DFT results

crystal & symmetry & functional & result \\
\hline
LiVO$_{2}$Cl$_{2}$ & No. 4 & r2SCAN & m$_{e}$*[010] 1.2 m0; effective mass m$_{n}$* for electrons 3° away from the a axis 3.9 m0 \\
CsK$_{3}$Zn$_{2}$H$_{8}$ & No. 164 & r2SCAN & m$_{e}$* (∥ ab) 0.80 m0; conduction-band effective mass along c 1.1 m0 \\
Ba$_{4}$TbSbO$_{8}$ & No. 65 & r2SCAN & electron effective mass along a 0.50 m0; conduction-band effective mass along c 0.50 m0; m$_{e}$*[010] 0.80 m0 \\
Ca4ZrTi3Si4O20 & P-1 & r2SCAN & electron effective mass m$_{e}$* (14° off the b-axis) 3.8 m0; m$_{n}$* at 19° to the bc-plane normal 5.2 m0; effective electron mass at 17° to the c direction 12 m0 \\
Fr$_{2}$TiF$_{5}$ & No. 47 & r²SCAN+U & electron effective mass along a 6.4 m0 \\
MnInTeO$_{6}$ & No. 7 & r²SCAN+U & effective mass m$_{n}$* for electrons 11° away from the a axis 2.0 m0; m$_{e}$*[010] 2.0 m0; electron effective mass at 11° from the normal to the ab plane 3.6 m0 \\
K$_{2}$TlDyI$_{6}$ & No. 146 & r²SCAN+rVV10 & m$_{e}$* (∥ ab) 1.0 m0; conduction-band effective mass along c 0.87 m0 \\
SrCo(SeO$_{4}$)$_{2}$ & No. 148 & r²SCAN+U & m$_{e}$* (∥ ab) 0.48 m0; conduction-band effective mass along c 0.60 m0 \\
BaAg2Se2 & I4/mmm & r²SCAN+rVV10 & m$_{e}$* (∥ ab) 0.21 m0; conduction-band effective mass along c 0.14 m0 \\
KLiZrS$_{3}$ & No. 11 & r2SCAN & m$_{e}$*[010] 0.42 m0; electron effective mass along a 2.7 m0 \\
Sr$_{6}$N$_{3}$H$_{2}$Cl & No. 164 & r2SCAN & m$_{e}$* (∥ ab) 0.77 m0; conduction-band effective mass along c 1.4 m0 \\
Rb2KAu3Sb2 & R-3m & r²SCAN+rVV10 & m$_{e}$* (∥ ab) 0.21 m0; conduction-band effective mass along c 3.0 m0 \\